Calculated properties

Calculations on Y3ZnN in Pm-3m with r²SCAN yield a formation energy of -0.92 eV per atom.

With r²SCAN, we obtain for orthorhombic Mg3Cs4H10 in Cmce (remark: without LO-TO splitting) a highest zone-center phonon frequency of 1265 cm⁻¹.

With PBEsol+DMFT at 600 K with a fixed double counting, paramagnetic, we obtain for tetragonal CoCaN in P42/mmc (double counting: fixed, bands: pbesol, kelvin: 600) a paramagnet's gap by DMFT of 0.0 eV, a mass enhancement by DMFT of 4.27, an electronic heat capacity coefficient γ by DMFT, per formula unit of 31.6 mJ/(mol K²), a paramagnet's largest lasting local moment along one axis by DMFT of 1.25 μB and a largest instantaneous local moment along one axis by DMFT of 1.71 μB.

With r2SCAN+rVV10 with HSE06 band edges, we obtain for V_Te in zinc-blende magnesium telluride (remark: further charges may be stable) a zero phonon line (hole capture at charge +1) of 1.70 eV, a relaxation energy (hole capture at charge +1) of 1.03 eV, a mean phonon energy (hole capture at charge +1) of 19 meV, a lower bound on the Huang Rhys factor (hole capture at charge +1) of 53.4, a classical barrier to nonradiative capture (hole capture at charge +1) of 0.11 eV and an emission peak if radiative (hole capture at charge +1) of 0.66 eV.

With r2SCAN shifted to the HSE06 gap, we obtain for monoclinic PdLi2O3 in C2/m a refractive index at long wavelengths of 2.44, an electronic permittivity of 5.94, a refractive index at 589 nm of 2.59, a birefringence at long wavelengths of 0.164, a birefringence at 589 nm of 0.192 and a Abbe number of 12.

Calculations on monoclinic Bi2Y4PTe in P2/m with r2SCAN+rVV10 (remark: metallic, and in good metals electrons carry most of the heat) yield a bulk over shear modulus of 1.59, a longitudinal sound speed of 4.32 km/s, a transverse sound speed of 2.52 km/s, a mean sound speed of 2.80 km/s, a Debye temperature of 273 K and a minimum lattice thermal conductivity of 0.56 W/(m K).

Calculations on L12 InNi3 (ε_[001] = +1.2%, uniaxial) with HSE (remark: without LO-TO splitting) yield a highest zone-center phonon frequency of 252 cm⁻¹.

With r²SCAN, we obtain for SrGe(BO3)2 in R-3 a shear modulus of 63 GPa and a Young's modulus of 163 GPa.

With r²SCAN, we obtain for tetragonal Pt7ScSr2P3 in I-4m2 a shear modulus of 61.2 GPa, a Young's modulus of 162 GPa, a Poisson ratio of 0.32, a density of 12.1 g/cm³, a hydrostatic bulk modulus of 153 GPa and a universal anisotropy index of 0.24.

Calculations on monoclinic Al7Au24La16I in Cm with r²SCAN yield a shear modulus of 24 GPa and a Young's modulus of 66 GPa.

Calculations on hexagonal Ga2Pt3K in P6/mmm with r²SCAN yield a formation energy of -0.63 eV per atom.

With r²SCAN, we obtain for the (010) surface of Ca2BiMnO6 in Cmc21 a surface ionization energy of 5.79 eV.